Crystal  Symmetry  Case  Functional  Remark  Result
Y3NiZn3Ge2(0001) surface  P-62m  outermost layer Zn3Ge2, subsurface Y3Ni and, on the other side, outermost layer Y3Ni, subsurface Zn3Ge2  DFT-r2SCAN  -  surface energy averaged over both terminations 1.78 J m⁻²; mean tensile surface stress τ (in-plane average) 0.5 N/m
Ca2Mg2As2O  I4/mmm  -  DFT-r2SCAN  -  electron mass m* in the basal (ab) plane 0.18 m_e; me* along c 1.6 m_e
D0c Pt3Al  -  Pt 4f photoelectron line, reference: platinum, in space group 225  DFT-r2SCAN  -  binding energy with respect to EF 71.50 eV; core-level binding energy shift 0.43 eV; core-level binding energy shift due to initial-state effects -0.05 eV; core-hole screening contribution to the binding energy shift 0.48 eV
COS  R3m  -  rev-vdW-DF2  -  cell volume per atom 20.6 Å³ per atom
K2Mg3H8  C2/m  -  DFT-r2SCAN  -  cell volume per atom 14.5 Å³ per atom
Cmcm NiB(010) on C2/m Ga2O3(100)  -  -  r2SCAN+rVV10 with HSE06 band edges  this method failed a lab check: a barrier's change between two metals on one substrate  Ec − EF at the interface 0.581 eV; EF − Ev at the interface 3.59 eV
CsK2ScI6  R3  -  r2SCAN+rVV10  -  energy above the convex hull 74 meV per atom; cohesion energy 3.11 eV/atom; crystal density 3.57 g/cc; formation energy per atom including spin-orbit coupling -1.543 eV/atom
NbRuRhZn  F-43m  -  DFT-r2SCAN  -  Zn 3d orbital occupancy per atom 9.9; DOS-weighted average of E − EF over occupied Zn 3d states -7.40 eV
monoclinic HgCdO2(010)/hexagonal MoSe2(0001) stack  -  -  r2SCAN+rVV10 with HSE06 band edges  -  valence band step from MoSe2 to HgCdO2 -0.572 eV; conduction band step from MoSe2 to HgCdO2 -0.123 eV
Cu3Sn  R-3m  -  DFT-r2SCAN  metallic, and in good metals electrons carry most of the heat  K/μ 3.14; compressional wave velocity 4.34 km/s; shear sound velocity 2.05 km/s; mean sound velocity vm 2.31 km/s; Debye temp. 282 K; minimal lattice thermal conductivity (k_min) 0.79 W/(m·K)
Ca(001) in contact with N-terminated Ta2N(0001)  -  -  r2SCAN+rVV10  -  interface separation energy 2.17 J m⁻²; interfacial work of adhesion (bounded above by 2γ of the metal) 1.10 J m⁻²; wetting angle θ 0 deg; interlayer distance at the interface 1.67 Å
Sc2Co3Sn  P6_3/mmc  -  DFT-r2SCAN  -  cell volume per atom 15.9 Å³ per atom
La2CoCuC  P4/mmm  -  DFT-r2SCAN  -  (ρλ)_max (worst transport axis) 29.7 ×10⁻¹⁶ Ω m²
Ca12Bi4PN3  Im-3m  -  r2SCAN+rVV10  -  ηQ(N) 0.00; N quadrupolar coupling magnitude 0.857 MHz; highest NQR transition frequency for N 0.643 MHz
amorphous Sn9Te74S17  -  -  r2SCAN+rVV10  a learned potential made the glass  harmonic specific heat at 500 K 0.223 J g⁻¹ K⁻¹; harmonic specific heat at 600 K 0.224 J g⁻¹ K⁻¹
Sr2Zn3O5  Immm  -  DFT-HSE06  -  high-frequency relative permittivity 3.94; RI 1.98; birefringence Δn 0.080; below-gap reflectance 0.109; electronic polarizability 15.3 Å³ per formula unit